Q: What does DFT-r2SCAN give for ThPd$_{2}$Si$_{2}$ in I4/mmm, No. 139?
A: The Th phonon band center is 91 cm⁻¹, the Pd phonon band center is 114 cm⁻¹ and the Si phonon band center is 289 cm⁻¹.